DFT results

Compound & Symmetry & Theory & Result \\
\hline
NaAlGe & #129 & r2SCAN & plasmonic quality −ε1/ε2 at 250 nm 0.83; reflectance at 250 nm 67 %; transmittance of daylight through a film 10 nm thick 34 %; contrast of the reflectance between polarisations at 250 nm 4 points \\
potassium hydrosulfide & #129 & HSE06 & calculated least direct gap 4.53 eV \\